[r2SCAN] Cr2O4(OH)·H2O (P1): theoretical least direct gap = 1.16 eV
[HSE06] MgTeO3 (R3c): theoretical least direct gap = 2.75 eV
[HSE06] TaOF3 (I4/m): theoretical least direct gap = 5.85 eV
[HSE06] Na2TeO4 (P2/c): theoretical least direct gap = 3.85 eV
[HSEsol] CuSiB6 (Pbcn): theoretical least direct gap = 1.95 eV, density = 3.72 g/cm³, energy above competing phases = 36 meV/atom
[r2SCAN+rVV10] Cu3I2Cl (P2_1/c): theoretical least direct gap = 1.69 eV
[HSE06] ordered Cd0.5Zn0.5S (I-42d): theoretical least direct gap = 2.64 eV
[r2SCAN] beta-Cd3TeO6: theoretical least direct gap = 1.42 eV
[HSE06] ZrRhSb (F-43m): theoretical least direct gap = 2.49 eV
[r2SCANh] Li3SbS4 (I-42m): theoretical least direct gap = 3.40 eV, theoretical band gap with spin-orbit coupling = 3.33 eV, density = 2.59 g/cm³, energy above competing phases = 5 meV/atom
[HSEsol] Ga2TeSe2 (I4_1md): theoretical least direct gap = 2.62 eV, density = 5.01 g/cm³, energy above competing phases = -14 meV/atom
[HSE06+D3] SrSnS3 (Pnma): theoretical least direct gap = 1.94 eV, density = 4.64 g/cm³, energy above competing phases = -32 meV/atom
[HSE06] SnRu2Se2I4 (C2/m): theoretical least direct gap = 0.83 eV
[HSE06] Li3AcI6 (C2): theoretical least direct gap = 4.49 eV
[HSE06] Te7O12F4 (P1): theoretical least direct gap = 4.41 eV, theoretical band gap with spin-orbit coupling = 4.21 eV
[r2SCAN+rVV10] CaNi(OH)6 (R3): theoretical least direct gap = 2.45 eV